Calculated properties

Task: estimate the DFT-r2SCAN result for Ag₅Pt (C2/m, monoclinic).
Answer: cell volume V 202.3 Å³, number of formula units Z 2 and volume per atom 16.86 Å³

Q: What does r2SCAN+rVV10 give for InAg₃Cl₈ (C2/m, monoclinic)?
A: The cell volume V (24 atoms) is 577.4 Å³.